Computed values

| formula | space group | experimental value | functional | remark | result |
|---|---|---|---|---|---|
| KRaLaWO6 | F-43m | - | r2SCAN | - | energy above the convex hull 14 meV/atom; cohesion energy 6.01 eV atom⁻¹; density 7.07 g/cm3; formation energy E_f calculated with spin–orbit coupling (SOC) -2.875 eV atom⁻¹ |
| ZnScInS4 | Imma | - | r2SCAN | - | energy above the convex hull 20 meV/atom; cohesion energy 4.14 eV atom⁻¹; density 3.97 g/cm3 |
| Ba3Gd4O9 | R3, No. 146 | - | r2SCAN | - | energy above the convex hull 33 meV/atom; cohesion energy 6.34 eV atom⁻¹; density 6.94 g/cm3 |
| Tb3O2(SeO3)2Cl | Pnma, No. 62 | - | r2SCAN | 4f levels left out | energy above the convex hull 0.0 meV/atom; density 6.05 g/cm3 |
| LaCeSe3 | Pnma, No. 62 | - | r²SCAN+rVV10 | - | energy above the convex hull 0.0 meV/atom; cohesion energy 5.63 eV atom⁻¹; density 6.22 g/cm3 |
| TlAgMgCl4 | P21/m, No. 11 | - | r²SCAN+rVV10 | - | energy above the convex hull 88 meV/atom; cohesion energy 3.22 eV atom⁻¹; density 4.40 g/cm3; formation energy E_f calculated with spin–orbit coupling (SOC) -1.398 eV atom⁻¹ |
| Na5NpTe4 | Immm | - | r²SCAN+rVV10 | - | energy above the convex hull 67 meV/atom; cohesion energy 3.19 eV atom⁻¹; density 4.22 g/cm3; formation energy E_f calculated with spin–orbit coupling (SOC) -1.102 eV atom⁻¹ |
| SrLaAuSe3 | P21/m | - | r²SCAN+rVV10 | - | energy above the convex hull 99 meV/atom; cohesion energy 4.73 eV atom⁻¹; density 6.62 g/cm3; formation energy E_f calculated with spin–orbit coupling (SOC) -1.714 eV atom⁻¹ |
| Sr2MnMoO6 | I4/m | Sr2MnMoO6 ((NH4)3FeF6 type, Fm-3m): density = 5.516 g/cm³ (X-ray density) | r²SCAN+U | - | energy above the convex hull 0.0 meV/atom; density 5.47 g/cm3 |
| NaCaMn2(HPO4)2(PO4) | C2/c | - | r²SCAN+U | - | energy above the convex hull 0.0 meV/atom; density 3.23 g/cm3 |
| K2Cd2OSe2 | C2/m, No. 12 | - | r²SCAN+rVV10 | - | energy above the convex hull 31 meV/atom; cohesion energy 3.01 eV atom⁻¹; density 4.59 g/cm3 |
| ordered Ba0.25Sr0.75ZrSe3 | Pm, No. 6 | - | r²SCAN+rVV10 | - | energy above the convex hull 0.0 meV/atom; cohesion energy 5.13 eV atom⁻¹; density 5.44 g/cm3 |
| AgPtF4 | I4/mcm, No. 140 | - | r2SCAN | - | energy above the convex hull 89 meV/atom; cohesion energy 3.31 eV atom⁻¹; density 7.45 g/cm3; formation energy E_f calculated with spin–orbit coupling (SOC) -1.323 eV atom⁻¹ |
| C4H8ErNO8 | P21, No. 4 | - | r²SCAN+rVV10 | 4f levels left out | energy above the convex hull 111 meV/atom; density 2.96 g/cm3 |
| Cs2Ag3CeF12 | C2, No. 5 | - | r2SCAN | - | energy above the convex hull 62 meV/atom; cohesion energy 3.80 eV atom⁻¹; density 4.31 g/cm3 |
| YPSe3S | P-1, No. 2 | - | r²SCAN+rVV10 | - | energy above the convex hull 11 meV/atom; cohesion energy 4.22 eV atom⁻¹; density 4.12 g/cm3 |
| Na5AlO4 | Pbca | - | r2SCAN | - | energy above the convex hull 0.0 meV/atom; cohesion energy 4.02 eV atom⁻¹; density 2.59 g/cm3 |
| Ag2MnF6 | C2/m, No. 12 | - | r²SCAN+U | - | energy above the convex hull 0.0 meV/atom; density 5.26 g/cm3 |
| Pr3Si2S8Cl | C2/c, No. 15 | density = 3.972 g/cm³ (single crystal, X-ray density) | r2SCAN | 4f levels left out | energy above the convex hull 0.0 meV/atom; density 3.84 g/cm3 |
| NaAcCoO4 | P21/m, No. 11 | - | r²SCAN+U | - | energy above the convex hull 172 meV/atom; density 4.84 g/cm3; formation energy E_f calculated with spin–orbit coupling (SOC) -2.067 eV atom⁻¹ |
| Rb3UI2Cl6 | C2/m, No. 12 | - | r²SCAN+U | - | energy above the convex hull 86 meV/atom; density 3.33 g/cm3 |
| Tl2SrCl4 | P4122 | - | r²SCAN+rVV10 | - | energy above the convex hull 80 meV/atom; cohesion energy 3.58 eV atom⁻¹; density 4.70 g/cm3; formation energy E_f calculated with spin–orbit coupling (SOC) -1.823 eV atom⁻¹ |
| KPbLaCl6 | P42nm, No. 102 | - | r²SCAN+rVV10 | - | energy above the convex hull 104 meV/atom; cohesion energy 3.98 eV atom⁻¹; density 3.25 g/cm3; formation energy E_f calculated with spin–orbit coupling (SOC) -2.153 eV atom⁻¹ |
| BaSrHfS4 | I4mm | - | r²SCAN+rVV10 | - | energy above the convex hull 72 meV/atom; cohesion energy 5.49 eV atom⁻¹; density 4.78 g/cm3; formation energy E_f calculated with spin–orbit coupling (SOC) -2.184 eV atom⁻¹ |
| MgMnIn2Br6 | P-1 | - | r²SCAN+U+rVV10 | - | energy above the convex hull 49 meV/atom; density 4.56 g/cm3 |
| Ni2FeO2(BO3) | Pbam | density = 5.19 g/cm³ (bonaccordite) | r²SCAN+U | - | energy above the convex hull 0.0 meV/atom; density 5.16 g/cm3 |
| In2(C2O4)3·6H2O | P21/c, No. 14 | - | r²SCAN+rVV10 | - | energy above the convex hull 24 meV/atom; cohesion energy 4.68 eV atom⁻¹; density 2.79 g/cm3 |
| MnP4O12 | C2/c, No. 15 | - | r²SCAN+U | - | energy above the convex hull 65 meV/atom; density 3.08 g/cm3 |
| CuScZrS4 | Imma | - | r2SCAN | - | energy above the convex hull 0.0 meV/atom; cohesion energy 5.29 eV atom⁻¹; density 3.85 g/cm3 |
| LiHg2GaCl4 | Fddd, No. 70 | - | r²SCAN+rVV10 | - | energy above the convex hull 125 meV/atom; cohesion energy 2.55 eV atom⁻¹; density 4.49 g/cm3; formation energy E_f calculated with spin–orbit coupling (SOC) -1.100 eV atom⁻¹ |
| Fr2NpS4 | I4/mmm, No. 139 | - | r²SCAN+rVV10 | - | energy above the convex hull 67 meV/atom; density 5.74 g/cm3; formation energy E_f calculated with spin–orbit coupling (SOC) -1.404 eV atom⁻¹ |
| Cs2KNa2ReO6 | C2/m | - | r2SCAN | - | energy above the convex hull 48 meV/atom; cohesion energy 4.20 eV atom⁻¹; density 4.70 g/cm3; formation energy E_f calculated with spin–orbit coupling (SOC) -1.786 eV atom⁻¹ |